## HfO2-ZrO2 glass (molar ratio 88:12)
r2SCAN+rVV10 results
remark: a learned potential made the glass
harmonic heat capacity (500 K): 0.334 J/(g K)
harmonic heat capacity (600 K): 0.346 J/(g K)

## Mg6NiCoO8 in P4/mmm
r2SCAN+U results
shear modulus: 124 GPa
Young's modulus: 301 GPa
Poisson ratio: 0.21
density: 4.36 g/cm³
hydrostatic bulk modulus: 175 GPa
universal anisotropy index: 0.06

## ScS(100)/Sb2AsS2(20-1) interface
r2SCAN+rVV10 results
remark: this method failed a lab check: work of separation
work of separation: 0.521 J/m²

## Pt14CuGa in Amm2
r2SCAN results
theoretical band gap: 0.00 eV

## C7H10CuO10 in P-1
r2SCAN+rVV10 results
magnetisation: 0.048 T

## zinc-blende Si0.5Ge0.5, C(Si)-As(Si), ordered mixed crystal
HSE06 results
remark: As_Si–C_Si(+1) can rearrange into a lower defect
net spin moment (charge +1): 0 μB

## ScAl2Ge2 in P-3m1
r2SCAN results
interband ε2 (3 eV): 19
interband ε2 (5 eV): 11

## Mn4SnO8 in C2/m
r2SCAN+U results
energy above hull: 92 meV/atom
density: 4.87 g/cm³
formation energy with spin-orbit coupling: -1.912 eV/atom

## MnHfF6 in R-3
PBEsol results
lowest optical phonon at the zone centre (negative if imaginary): 21.71 cm⁻¹

## Ti2FePt9 in P4/mmm
r2SCAN results
remark: not the ground state
elastic constant C13: 202.9 GPa
elastic constant C33: 353.9 GPa
elastic constant C44: 134.7 GPa
largest spin moment on one atom: 3.667 μB
Poisson's ratio (Hill average): 0.314
longitudinal speed of sound in a polycrystal: 4.749 km/s

## Sc2SbO in Pmmn
r2SCAN results
resistivity times mean free path along worst axis: 236 ×10⁻¹⁶ Ω m²

## C16H14O2 in P21212
r2SCAN+rVV10 results
hole mass (along b): 4.5 m_e
hole mass (along c): 6.8 m_e
hole mass (along a): 15 m_e

## ordered Sn0.5Si0.375Ge0.125 in P3m1, (0001) biaxial strain, ε = -0.75%
r2SCAN results
energy relative to the unstrained cell: 1.548 meV/atom
mean in-plane stress, positive in tension: -1.143 GPa

## LaYO2(O2) in Cm
r2SCAN results
density: 5.71 g/cm³
energy above competing phases: 29 meV/atom
cohesive energy: 6.38 eV/atom

## CaLaAl4 in F-43m
r2SCAN results
volume: 21.9 Å³/atom

## TiSn9O20 in C2/m, electrons in the conduction band
HSE06 + spin-orbit coupling results
Seebeck coefficient at 600 K (doping 1e+18 per cm³): -416 μV/K
Seebeck coefficient at 600 K (doping 1e+19 per cm³): -224 μV/K
Seebeck coefficient at 600 K (doping 1e+20 per cm³): -83 μV/K